First-principles data

At the LDA level, TiMo3CN3 (P3m1) shows a cell volume of 77.73 Å³ and a number of formula units Z of 1.

At the PET-OMAD-S (machine-learned potential) level, Mo6GaGe (No. 200) shows a cell volume of 118.2 Å³ and a number of atoms in the cell of 8.